DFT results

full matrix elements in PBEsol, on HSE06's bands predicts that RhAsS [P213] has a hole mobility from full matrix elements of 370 cm²/(V s).